Calculated properties

r2SCAN meta-GGA run on Bi4CrS7 in C2/m finished: volume of the conventional unit cell = 589.0 Å³, number of atoms in the cell = 24
rigid-ion Morse (force field) run on zirconium(IV) oxide (ZrO2) in C2/m finished: volume of the conventional unit cell (Z = 8) = 361.5 Å³
r2SCAN meta-GGA run on TiNbCo4 in R-3m finished: volume of the conventional unit cell (hexagonal axes) = 436.6 Å³, number of formula units Z = 6
GGA-PBEsol run on Si3SnO6 in R-3m finished: volume of the conventional unit cell (hexagonal axes) = 344.3 Å³, number of atoms in the cell = 30
revPBE+D3(BJ) run on In3GaN3As in Amm2 finished: volume of the conventional unit cell (Z = 2) = 276.8 Å³
GGA-PBE run on PbHgTe2 in R-3m finished: volume of the conventional unit cell (hexagonal axes) = 388.1 Å³, number of formula units Z = 3
PET-OMat-S (machine-learned potential) run on TbMnSb2 in P4/nmm finished: volume of the conventional unit cell (Z = 2) = 192.1 Å³
GGA-PBE run on SrAl2Si2 in P-3m1 finished: volume of the conventional unit cell = 114.0 Å³, number of atoms in the cell = 5, volume per atom = 22.79 Å³
PET-OMAD-S (machine-learned potential) run on Al3As2Sb in P3m1 finished: volume of the conventional unit cell (6 atoms) = 149.2 Å³
GGA-PBEsol run on Li2Sn2Te3 in P21/c finished: volume of the conventional unit cell (14 atoms) = 393.9 Å³
r2SCAN meta-GGA run on Re2B2C in P63/mmc finished: volume of the conventional unit cell = 94.10 Å³, number of atoms in the cell = 10
SevenNet-0+D3(BJ) (machine-learned potential) run on CsLiAg2Te2 in P-3m1 finished: volume of the conventional unit cell (6 atoms) = 171.2 Å³
PET-MAD-S 1.6 (machine-learned potential) run on TiWPtAl3 in Amm2 finished: volume of the conventional unit cell = 181.2 Å³, number of atoms in the cell = 12, volume per atom = 15.10 Å³
GGA-PBEsol run on HfZr3Pb8 in Cm finished: volume of the conventional unit cell = 590.2 Å³, number of formula units Z = 2
GGA-PBEsol run on Sn2Si3C4Ge in R3m finished: volume of the conventional unit cell (hexagonal axes, 30 atoms) = 431.2 Å³, volume per atom = 14.37 Å³
GGA-PBEsol run on TaNb2Ru3GeSi2 in Amm2 finished: volume of the conventional unit cell = 265.2 Å³, number of formula units Z = 2, volume per atom = 14.73 Å³
PET-OMAD-S (machine-learned potential) run on VFe2In in Fm-3m finished: volume of the conventional unit cell = 204.1 Å³, number of formula units Z = 4
r2SCAN meta-GGA run on B4As3P in I-42m finished: volume of the conventional unit cell = 210.4 Å³, number of formula units Z = 2
DFT-LDA run on MgHgS2 in P3m1 finished: volume of the conventional unit cell = 94.31 Å³, number of formula units Z = 1
r2SCAN meta-GGA run on Zr3Cu8 in Pnma finished: volume of the conventional unit cell (44 atoms) = 631.0 Å³
rev-vdW-DF2 run on PbZnTe2 in P-6m2 finished: volume of the conventional unit cell (8 atoms) = 300.8 Å³
GGA-PBEsol run on AlBAs2 in R3m finished: volume of the conventional unit cell (hexagonal axes, Z = 3) = 217.1 Å³
r2SCAN meta-GGA run on NaYV2O6 in Pmc21 finished: volume of the conventional unit cell (20 atoms) = 210.6 Å³, volume per atom = 10.53 Å³
MACE-MPA-0 (machine-learned potential) run on Al6GaBAs8 in P3m1 finished: volume of the conventional unit cell = 359.6 Å³, number of formula units Z = 1
GGA-PBEsol run on BiTlSeTe in P-6m2 finished: volume of the conventional unit cell = 250.7 Å³, number of formula units Z = 2
r2SCAN+U run on RaBaFeWO6 in Cccm finished: volume of the conventional unit cell (Z = 4) = 557.6 Å³
GGA-PBEsol run on elemental gallium (Ga) in R-3m finished: volume of the conventional unit cell (hexagonal axes, 36 atoms) = 790.7 Å³, volume per atom = 21.96 Å³
BLYP run on cubic strontium difluoride in Fm-3m finished: volume of the conventional unit cell = 206.2 Å³, number of atoms in the cell = 12, volume per atom = 17.18 Å³
GGA-PBEsol run on HgZnSe2 in P3m1 finished: volume of the conventional unit cell = 409.6 Å³, number of formula units Z = 4, volume per atom = 25.60 Å³
r2SCAN+rVV10 run on RbNaOsCl6 in C2 finished: volume of the conventional unit cell = 535.0 Å³, number of formula units Z = 2
r2SCAN+rVV10 run on ZrPdSn in P63/mmc finished: volume of the conventional unit cell = 114.7 Å³, number of formula units Z = 2
GGA-PBE run on ZrTi4V2N7 in R3m finished: volume of the conventional unit cell (hexagonal axes) = 406.7 Å³, number of atoms in the cell = 42